Calculated properties

formula  symmetry  functional  remark  NaLaSe2–NaLaS2 mixing energy (R-3m endmembers as reference) [meV atom⁻¹]
Na2La2Se3S  Cm, monoclinic  r2SCAN+D3(BJ)-ATM  doubtful: it includes the strain energy of another functional's geometry  3.235